Simulation summary

Ba2GeSe2S2 (Ama2) by full matrix elements in PBEsol, on HSE06's bands -> electron mobility calculated with full electron–phonon matrix elements 26 cm²/Vs, μ_h from full matrix elements 15 cm²/Vs
WTeSe (R3m), carriers: electrons by full matrix elements in PBEsol, on HSE06's bands (remark: not converged) -> electron mobility calculated with full electron–phonon matrix elements 540 cm²/Vs